DFT results

| formula | symmetry | system | method | remark | result |
|---|---|---|---|---|---|
| NaPuWO4(SeO4) | I-4 | - | r²SCAN | - | volume per atom 13.2 Å³ per atom |
| hafnium zirconate | No. 7 | defect pair of silicon at the hafnium position and scandium at the hafnium position, modeled as an ordered alloy | HSE06 | some electrons of Sc_Hf–Si_Hf(-2) may be the host's own; some electrons of Sc_Hf–Si_Hf(-3) may be the host's own | (-3/-2) CTL above the VBM 5.16 eV; (-3/-2) CTL below the CBM 0.42 eV |
| CdIn2GeAs4 | I-42m | - | r2SCAN+SOC | The undoped crystal's own electrons and holes change the coefficient by 10 μV/K or more up to 10¹⁸ per cm³ at 300 K, up to 10¹⁹ at 600 K and up to 10¹⁹ at 900 K, and the second set's often at heavier doping and lower temperature too. Those values, of which some even have their sign reversed, hang on the gap, and on giving electrons and holes the same relaxation time. r2SCAN usually makes a gap too narrow. HSE06 gives these bands a gap of 0.44 eV | S (undoped, 300 K) -145 μV/K; S (undoped, 600 K) -98 μV/K; S (undoped, 900 K) -80 μV/K |
| YScWO6 | No. 163 | - | r²SCAN | - | dE_g/dP 13.4 meV/GPa; calculated band gap volume deformation potential -1.99 eV; calculated slope of the minimum direct gap vs. ln(V/V_0) -2.09 eV; bulk modulus 149 GPa |
| BaRh3Si2 | P6/mmm | - | r²SCAN | - | reflectivity (450 nm) 48 %; reflectivity (550 nm) 58 %; reflectivity (633 nm) 58 %; reflectivity (650 nm) 57 % |
| Cu2GaGePS3 | No. 8 | - | DD-r2SCANH with spin-orbit coupling | - | smallest vertical gap relative to the band gap E_g, both from DD-r2SCANH 0.12 eV |
| orthorhombic aluminium tungstate | - | - | r²SCAN | - | first-neighbor distance r(W–O) 1.77 angstrom; first-neighbor distance r(Al–O) 1.86 angstrom |
| SrCa2Mg3 | No. 123 | - | r²SCAN | - | bare intraband plasma frequency ħω_p 5.14 eV; unscreened plasma energy (minimum over polarisation directions) 4.96 eV; lowest-energy plasmon 9.48 eV; −Re(ε)/Im(ε) at a wavelength of 633 nm 0.53; α_s (opaque sample) 32 %; fraction of daylight transmitted by a 10-nm-thick film 39 % |
| MoCrNiRh | Pmmm | - | r²SCAN | - | reflectivity (450 nm) 67 %; reflectivity (550 nm) 66 %; reflectivity (633 nm) 65 %; reflectivity (650 nm) 65 % |
| K4Na2SbAs | No. 187 | - | r2SCAN+rVV10 | - | phonon free energy F_ph(50 K) 19 meV per atom; phonon free energy F_ph(100 K) 12 meV per atom; phonon free energy F_ph(200 K) -16 meV per atom; phonon free energy F_ph(298 K) -56 meV per atom; phonon free energy F_ph(600 K) -224 meV per atom; phonon free energy F_ph(1000 K) -505 meV per atom |
| Ti4ZnGa11 | No. 99 | - | r²SCAN | - | ⟨ε_2^inter⟩ (800–2500 nm) 29 |
| BaCu3Te3 | P63/m | - | r2SCAN+rVV10 | - | electronic DOS at the Fermi energy 0.50 per eV per atom |
| BaLaNiSe3 | No. 63 | - | r2SCAN+rVV10 | - | hole effective mass along [100] 0.99 m0; hole effective mass along c 2.0 m0; effective mass of holes in the b direction 6.0 m0 |
| α-germanium(II) telluride | No. 160 | interstitial silver atom, at the allowed chemical potentials that minimize its formation energy | r2SCAN+rVV10 with HSE06 band edges | - | ΔE_f(q = +1) with the Fermi energy at the VBM 1.23 eV; ΔE_f(q = 0) with the Fermi energy at the VBM 1.96 eV |
| CuMg30AlO32 | P4/mmm | - | r²SCAN | - | E_form -2.90 eV per atom |
| Sc3PdAl3Si2 | No. 189 | - | r²SCAN | - | reflectivity (450 nm) 50 %; reflectivity (550 nm) 52 %; reflectivity (633 nm) 51 %; reflectivity (650 nm) 50 % |